Compound & Symmetry & Method & Result \\
\hline
InGaPSb & P3m1 & SevenNet-0 (machine-learned potential) & unit cell volume 112.8 Å³; number of formula units Z 1; volume per atom 28.19 Å³ \\
LiYS₂ & No. 166 & r2SCAN+SOC & unit cell volume (hexagonal axes) 245.1 Å³; number of formula units Z 3 \\
TaSTe & No. 160 & r2SCAN+rVV10 & cell volume (hexagonal axes, Z = 3) 209.1 Å³ \\
LaTa3 & Fm-3m & DFT (r2SCAN) & unit cell volume 330.4 Å³; number of formula units Z 4 \\